Simulation summary

crystal  symmetry  method  density [g/cm³]  energy above competing phases [meV/atom]  cohesive energy [eV/atom]  states at Fermi level [per eV per atom]
AgRuS3  P3m1  r2SCAN+rVV10  5.76  315  3.99  0.73